crystal	space group	case	method	remark	total magnetic moment per atom [μB/atom]
BaH(OH)	Pnma	-	r2SCAN	-	0.0
Sc4N3Br	P3m1	-	r2SCAN	-	0.1
La6Ni3Ag intermetallic	P2_1/m	-	r2SCAN	-	0.1
Na2ScMnSe4 (sodium scandium manganese selenide)	P2/m	-	HSE06	-	0.5
MgCoF4	I-42m	-	r2SCAN+U	-	0.0
KH4B5C2O8	Pma2	-	r2SCAN	-	0.0
TbFeAl2 intermetallic	Cmcm	-	r2SCAN	4f moments left out	0.5
K3TlP2 (potassium thallium phosphide)	Ibam	-	r2SCAN	-	0.0
Ni2RuIr2	C2/m	-	r2SCAN+rVV10	-	0.0
Hg8Cd23ReTe32 (mercury cadmium rhenium telluride)	P-42m	-	r2SCAN+rVV10	-	0.0
Ca5MnP4 (calcium manganese phosphide)	Cm	(010) surface plane, d_slab = 8.1 Å	PBEsol	not the ground state	0.4
Fe2SnBr8 (iron tin bromide)	C2/m	-	r2SCAN+U+rVV10	-	0.0